Computed values

r2SCAN gives Zr4NiGe (I422) a CIELAB lightness L* of 77, a redness (a*) of 3, a b* coordinate in CIELAB colour space of 0.00 and a C* of 3.